DFT results

When monoclinic MoN6Zr5 (C2/m, no. 12) is calculated with DFT (r2SCAN), the reflectance at 450 nm is 67 %, the reflectance at 550 nm is 72 %, the reflectance at 633 nm is 73 % and the reflectance at 650 nm is 74 %.
We ran DFT (r2SCAN) on monoclinic Au2O16S4Y (C2/m, no. 12) and found that its rigidity modulus is 27.3 GPa, its elastic modulus (E) is 68.1 GPa, its Poisson's ratio is 0.25, its mass per unit volume is 4.51 g/cm^3, its bulk modulus (K) is 37.5 GPa and its universal elastic anisotropy index is 1.6.
When monoclinic FPS3 (Pc, no. 7) is calculated with r²SCAN and r²SCAN+rVV10 (remark: signs depend on the cell's orientation), the ionic contribution to the Pockels coefficient r11 is -4.33 pm/V, the ionic contribution to the Pockels coefficient r21 is 1.06 pm/V, the ionic contribution to the Pockels coefficient r42 is 1.83 pm/V, the ionic contribution to the Pockels coefficient r33 is -0.39 pm/V, the ionic contribution to the Pockels coefficient r51 is -0.55 pm/V and the ionic contribution to the Pockels coefficient r62 is -0.01 pm/V.
When hexagonal Au2CuIn3Sc3 (P-62m, no. 189) is calculated with DFT (r2SCAN) (remark: metallic, and in good metals electrons carry most of the heat), the Pugh's ratio B/G is 1.78, the longitudinal wave speed cL is 4.50 km s⁻¹, the transverse acoustic velocity is 2.55 km s⁻¹, the mean acoustic wave velocity is 2.84 km s⁻¹, the TD is 313 K and the glass limit of κ_lat is 0.74 W/mK.
When rhombohedral ordered RhAl0.5Ga0.5 (R-3m, no. 166) (superlattice with 4/4 periodicity) is calculated with DFT (r2SCAN), the mass per unit volume is 9.391 g/cm^3, the ⟨dNN⟩ is 2.575 angstrom, the lattice constant a is 4.226 angstrom, the c-axis length is 41.50 angstrom, the mean separation ⟨d⟩ between aluminum and its 8 closest neighbors is 2.583 angstrom and the mean separation ⟨d⟩ between gallium and its 8 closest neighbors is 2.597 angstrom.
When SrMg4Ag2 (P42/mnm) is calculated with DFT (r2SCAN), the single-crystal elastic constant C11 is 56.3 GPa, the single-crystal elastic constant C12 is 32.3 GPa, the single-crystal elastic constant C13 is 38.7 GPa, the single-crystal elastic constant C33 is 65.1 GPa, the single-crystal elastic constant C44 is 32.8 GPa and the single-crystal elastic constant C66 is 24.5 GPa.
We ran DFT (r2SCAN) on hexagonal GdMgPd (P-62m, no. 189) and found that its Vzz(Gd) is 3.52 ×10²¹ V/m², its asymmetry parameter of the electric field gradient at Gd is 0.08, its magnitude of e²qQ/h at the Gd site is 108 MHz, its highest pure quadrupole resonance frequency of gadolinium is 54.1 MHz, its Vzz(Mg) is 0.43 ×10²¹ V/m² and its asymmetry parameter of the electric field gradient at Mg is 0.73.
We ran r²SCAN+U and HSE06 on LiNbO3-type FeO3Sc and found that its εs is 20.3.
We ran DFT (r2SCAN) on orthorhombic HfMo4Nb (Cmmm, no. 65) and found that its Hf 5d PDOS at EF (states/eV/Hf atom) is 0.39, its Nb 4d PDOS at EF (states/eV/Nb atom) is 0.44 and its Mo 4d PDOS at EF (states/eV/Mo atom) is 0.36.
We ran r²SCAN+rVV10 on hexagonal CrS8W3 (P-6m2, no. 187) (at T = 600 K) and found that its heat-carrier mean free path (median) is 160 nm, its median heat-carrier speed is 2.9 km s⁻¹ and its median relaxation time of heat-carrying phonons is 31 ps.
We ran optB88-vdW on hexagonal Cd5La (P6/mmm, no. 191) and found that its mean atomic volume is 24.6 Å³/atom.
When V(Mo) in orthorhombic Mg3MoN4 (Pmn2_1, no. 31) is calculated with hybrid DFT (HSE06) (remark: further charges may be stable), the acceptor level (0/-) above Ev is 3.48 eV, the acceptor level (0/-) below Ec is 0.78 eV, the double acceptor level (-/2-) above Ev is 3.77 eV and the double acceptor level (-/2-) below Ec is 0.49 eV.
We ran DFT (r2SCAN) on orthorhombic AlMg14Y (Amm2, no. 38) and found that its Y 4d PDOS at EF (states/eV/Y atom) is 1.11 and its Al 3p PDOS at EF (states/eV/Al atom) is 0.34.
We ran WC on cubic AuCdGaY (F-43m, no. 216) and found that its frequency of the lowest Γ-point optical mode (negative values denote imaginary frequencies) is 106.7 1/cm.
When tetragonal AlPd2 (I4/mmm, no. 139) is calculated with MACE-MPA-0 (machine-learned potential), the frequency of the lowest Γ-point optical mode (negative values denote imaginary frequencies) is 94.24 1/cm.
When monoclinic CrMoO4 (C2/c, no. 15) is calculated with r²SCAN+U, the mh* (⊥ bc plane) is 1.3 m0, the mh* (∥ b) is 2.7 m0 and the mh* along c is 5.0 m0.